Formula; Symmetry; Theory; Remark; Result; measured
vanadium nitride; P-62m; r2SCAN meta-GGA; -; "mass density 5.87 g/cm³; energy above the convex hull of competing phases 163 meV per atom; cohesive energy of the solid 5.92 eV per atom; density of states at the Fermi level 0.27 per eV per atom"; "VN (Fm-3m): density = 6.1 g/cm³ (300 K); VN (cubic, Fm-3m): cohesive energy = 6.24 eV per atom (atomization enthalpy at 298 K, thermochemical cycle)"
normal spinel magnesium indium oxide; -; r2SCAN meta-GGA; -; "mass density 5.90 g/cm³; energy above the convex hull of competing phases 39 meV per atom; cohesive energy of the solid 4.69 eV per atom"; -
LaSc5In6; Immm; r2SCAN meta-GGA; -; mass density 6.13 g/cm³; -
NaAg4Ga2; P4_2/mnm; r2SCAN meta-GGA; -; "mass density 7.34 g/cm³; energy above the convex hull of competing phases 54 meV per atom; cohesive energy of the solid 2.65 eV per atom; density of states at the Fermi level 0.34 per eV per atom"; -
MgZn2Fe3O8; R-3m; r2SCAN+U; -; mass density 5.04 g/cm³; -
CuZn3O3; Cmc2_1; r2SCAN meta-GGA; -; "mass density 6.19 g/cm³; energy above the convex hull of competing phases 54 meV per atom; cohesive energy of the solid 3.75 eV per atom; density of states at the Fermi level 0.05 per eV per atom"; -
MgYScHfO6; R3; HSE06 hybrid DFT; -; "mass density 5.915 g/cm³; ⟨dNN⟩ 2.071 angstrom; unit-cell edge length a 5.435 angstrom; c lattice constant 14.24 angstrom; average distance between Y and its 6 nearest neighbours 2.282 angstrom; average distance between Sc and its 6 nearest neighbours 2.137 angstrom"; -
CoIr3; I4/mmm; r2SCAN meta-GGA; -; "mass density 19.46 g/cm³; energy above the convex hull of competing phases 3 meV per atom; cohesive energy of the solid 6.52 eV per atom; density of states at the Fermi level 0.73 per eV per atom"; -
Cu2AuGe; Pmma; r2SCAN meta-GGA; -; "mass density 10.64 g/cm³; energy above the convex hull of competing phases 39 meV per atom; cohesive energy of the solid 3.77 eV per atom; density of states at the Fermi level 0.25 per eV per atom"; -
amorphous Co61Ti18Zr11Hf10; -; r2SCAN meta-GGA; a learned potential made the glass; ρ 8.63 g/cm³; -
BaAg2SnS4; I222; r2SCAN+rVV10; -; "mass density 5.03 g/cm³; energy above the convex hull of competing phases -31 meV per atom; cohesive energy of the solid 3.96 eV per atom"; density = 5.003 g/cm³ (orthorhombic, single crystal, X-ray density)
WVC2; P-6; r2SCAN meta-GGA; -; "mass density 10.15 g/cm³; ⟨dNN⟩ 2.005 angstrom; unit-cell edge length a 5.093 angstrom; c lattice constant 5.653 angstrom; average distance from the V site to the atoms in its nearest-neighbour shell 2.026 angstrom"; -
Al7W12TcO48; P1; r2SCAN meta-GGA; -; "mass density 5.10 g/cm³; energy above the convex hull of competing phases 27 meV per atom; cohesive energy of the solid 6.39 eV per atom"; -
Ni3Ir; Pnma; r2SCAN meta-GGA; -; "mass density 13.09 g/cm³; energy above the convex hull of competing phases 15 meV per atom; cohesive energy of the solid 5.27 eV per atom; density of states at the Fermi level 0.96 per eV per atom"; -
Mn7SiO16; Immm; r2SCAN+U; -; "mass density 5.11 g/cm³; energy above the convex hull of competing phases 24 meV per atom"; -
amorphous Si48Y45Ti7 oxynitride with 15% N; -; a learned potential; -; "ρ 3.891 g/cm³; number density n 75.051 atoms/nm³; mean coordination of the cations 5.267"; -